YRh on c-BN(001) by DFT (r2SCAN) → specific interface energy γi 2.99 J m⁻²
ZnO(0001) contacted by YIn3 by DFT (r2SCAN) → specific interface energy γi -2.44 J m⁻²
Sn on Ga2AsSb(110) by DFT (r2SCAN) → specific interface energy γi 0.37 J m⁻²
AlP(001) contacted by Pd2Si by DFT (r2SCAN) → specific interface energy γi 0.973 J m⁻²
N-terminated diamond(001) contacted by ScPd by DFT (r2SCAN) → specific interface energy γi 1.19 J m⁻²
ZnO(000-1) contacted by TaRh3 by DFT (r2SCAN) → specific interface energy γi 1.41 J m⁻²
Hf3Rh5 on N-terminated diamond(110) by DFT (r2SCAN) → specific interface energy γi 6.05 J m⁻²
3C-SiC(110) contacted by NiSi by DFT (r2SCAN) → specific interface energy γi 2.38 J m⁻²